First-principles data

| Crystal | Space group | System | Functional | Remark | Result |
|---|---|---|---|---|---|
| cubic perovskite TlNiF3 | #221 | ε_biax = -1% in the (110) plane | r2SCAN+rVV10 | - | calculated energy band gap 2.71 eV |
| Ge4WO11 | #2 | - | r²SCAN | - | mass density 6.91 g/cm^3; energy relative to competing phases 44 meV per atom; cohesive energy 5.32 eV atom⁻¹ |
| Sr11Ir4O24 | I41/a | at 300 K | r²SCAN | - | intragrain lattice thermal conductivity along a for a grain size of 100 nm 0.94 W m-1 K-1; κL ∥ b (within one 100 nm grain) 0.94 W m-1 K-1; single-grain lattice thermal conductivity κl (c axis, 100 nm grain) 0.85 W m-1 K-1 |
| Pd3Zn | P63/mmc | - | r²SCAN | - | absolute value of the nuclear quadrupole coupling constant of zinc 0.550 MHz; position of the highest-frequency peak in the zinc NQR spectrum 0.165 MHz |
| Cs3AgMn2Br8 | #164 | - | r2SCAN+U+rVV10 | - | mh* (ab plane) 1.3 m₀; m*h,∥c 35 m₀ |
| (11-20)-oriented CsRbHCl surface | #160 | 9.1 Å thick film | PBEsol+D3(BJ) | - | surface energy γ 0.37 J m⁻² |
| SrLa2AlO | #123 | neutral vacancy on the La sublattice (V_La), pure-element reservoirs, 30-atom supercell | r²SCAN | - | E_f 1.02 eV |
| HgInUBr6 | #163 | - | r2SCAN+U | - | energy separation to the next valence band of the same spin 0.00 eV |
| 2D heterostructure MgI2/Sb2Te3 | - | - | HSE06 with r2SCAN's spin-orbit shift | - | calculated energy gap of Sb2Te3 0.718 eV; calculated energy gap of MgI2 4.25 eV |
| Sr5Al5Ge | #187 | - | r²SCAN | - | strontium 4d density of states at the Fermi energy per eV per strontium atom 0.32; aluminum 3p density of states at the Fermi energy per eV per aluminum atom 0.34; germanium 4s density of states at the Fermi energy per eV per germanium atom 0.010; germanium 4p density of states at the Fermi energy per eV per germanium atom 0.44 |
| SiTe2 | #14 | - | r2SCAN+rVV10 | - | electron effective mass at 2° from [101] 0.74 m₀; electron effective mass at 3° from [10−1] 1.5 m₀; electron effective mass me* along the b direction 6.1 m₀ |
| AgMo(SO4)2 | #12 | - | r2SCAN+U | - | asymptotic Curie temperature -16 K |
| MgAu6In | #187 | - | PET-OMAD-S (machine-learned potential) | - | bulk modulus B0 131 GPa |
| SrPbTi2O6 | Amm2 | - | r²SCAN | - | electric field gradient Vzz at Ti 2.21 ×10²¹ V/m²; ηQ(Ti) 0.31; absolute value of the nuclear quadrupole coupling constant of titanium 13.2 MHz; position of the highest-frequency peak in the titanium NQR spectrum 2.80 MHz |
| SiGe2 | #20 | - | PBEsol | - | Voigt–Reuss–Hill shear modulus 52.00 GPa; Young's modulus (Voigt–Reuss–Hill average) 123.5 GPa; polycrystalline Poisson's ratio ν (Hill average) 0.188; empirical-model Hv 7.852 GPa; longitudinal wave speed cL in a polycrystal 5.254 km s⁻¹; transverse elastic wave velocity in the polycrystal 3.258 km s⁻¹ |
| ZrSnTe | #129 | - | the bands' velocities (r2SCAN, with PBEsol's spin-orbit correction) | - | plasma frequency (r2SCAN, with any SOC correction) 1.91 eV |
| EuZnSi | P63/mmc | (0001) surface, ending in half a plane of Eu over ZnSi | r²SCAN | - | magnetization integrated within the sphere around each topmost Eu atom 6.90 μ_B |
| Ba3YIrO6 | #167 | T = 600 K | r²SCAN | - | median heat-carrier MFP 13 nm; κ-weighted median phonon speed 2.5 km s⁻¹; median heat-carrier lifetime 5.3 ps |
| a-Hf0.64Si0.36O2 | - | - | r2SCAN+rVV10 | a learned potential made the glass | ρ 6.79 g/cm^3 |
| Ca3La2Au4 | P21/c | - | r²SCAN | - | electric field gradient Vzz at La -1.91 ×10²¹ V/m²; ηQ(La) 0.49; absolute value of the nuclear quadrupole coupling constant of lanthanum 9.54 MHz; position of the highest-frequency peak in the lanthanum NQR spectrum 1.99 MHz |
| LaCuGa2 | Cmcm | - | r²SCAN | - | volume-normalised absorption cross-section of a small spherical particle in water over 400–700 nm 13 μm²/μm³; volume-normalised absorption cross-section of a small spherical particle in water over 700–1350 nm 3.8 μm²/μm³ |
| Pb7SnTe8 | Fm-3m | (311) surface, ending in 2 Pb (out of Pb3Sn) over half a plane of Te, half a plane of Pb and 4 Te, from the bulk band edges | HSE06 | - | surface ionization potential (IP) 4.06 eV |
| Na2PdH4 | #139 | - | r²SCAN | - | ΔEf -0.32 eV atom⁻¹ |
| ordered Ba0.25Sr0.75Cl2 | #139 | - | r2SCAN+rVV10 | - | distance to the convex hull 18 meV per atom; cohesive energy 4.49 eV atom⁻¹; mass density 3.26 g/cm^3 |
| ordered Sr0.5Ca0.5Au | #38 | - | r²SCAN | - | electronic density of states near the Fermi level (within about 0.2 eV) 0.576 states/eV per atom; average Fermi velocity 5.222 10⁵ m/s; isotropically averaged Drude plasma energy 4.397 eV; directionally averaged resistivity–mean free path product 16.04 10⁻¹⁶ Ω m² |
| Pd5SnTe2 | I4/mmm | - | r2SCAN+rVV10 | metallic, and in good metals electrons carry most of the heat | bulk modulus divided by modulus of rigidity 1.47; longitudinal wave velocity 3.28 km s⁻¹; transverse elastic wave velocity vt 1.96 km s⁻¹; average sound velocity 2.17 km s⁻¹; ΘD 239 K; minimal lattice thermal conductivity (k_min) 0.55 W m-1 K-1 |
| beta-Si3N4 | - | O–P defect pair (O_N–P_Si) | PBE0 | some electrons of O_N–P_Si(-4) may be the host's own; O_N–P_Si(-4) may not be converged | (−2/−4) level relative to the valence band maximum 5.80 eV |
| BaSr2CaTe4 | P2/m | - | PBEsol | - | minimum optical phonon frequency ω_min at the Γ point (imaginary modes negative) 45.48 cm-1; ⟨ε∞⟩ 6.426; direction-averaged n(0) 2.535 |
| NiPS | #29 | - | r²SCAN | - | ΔEf -0.43 eV atom⁻¹ |
| RbAgNiF6 | #149 | - | r2SCAN+U | - | electron eff. mass (ab plane) 8.4 m₀ |
| Sc3MgO | #156 | - | r²SCAN | - | ΔEf -1.24 eV atom⁻¹ |
| TaMoS3Se | #156 | - | HSE06+D3(BJ) | - | electronic density of states near the Fermi level (within about 0.2 eV) 0.334 states/eV per atom |